Computed values

r2SCAN+rVV10 gives amorphous Ge11Ga8Se81 (remark: a learned potential made the glass; this method failed its lab check; its conductivities tend to be low) a Allen-Feldman thermal conductivity at 300 K of 0.137 W/(m K) and a thermal diffusivity at 300 K of 0.106 mm²/s. r2SCAN+rVV10 gives non-crystalline Si–C–H (31 at.% Si, 35 at.% C and 34 at.% H, mass density 1.958 g cm⁻³) (remark: a learned potential made the glass; this method failed its lab check; its conductivities tend to be low) a Allen-Feldman thermal conductivity at 300 K of 0.737 W/(m K) and a thermal diffusivity at 300 K of 0.422 mm²/s. r2SCAN+rVV10 predicts that amorphous Ta₂O₅-doped HfO₂ (11.1 mol% Ta₂O₅) (remark: a learned potential made the glass; this method failed its lab check; its conductivities tend to be low) has a Allen-Feldman thermal conductivity at 300 K of 0.785 W/(m K) and a thermal diffusivity at 300 K of 0.318 mm²/s. r2SCAN+rVV10 predicts that non-crystalline Ge0.35Te0.29Se0.36 (remark: a learned potential made the glass; this method failed its lab check; its conductivities tend to be low) has a Allen-Feldman thermal conductivity at 300 K of 0.143 W/(m K) and a thermal diffusivity at 300 K of 0.112 mm²/s.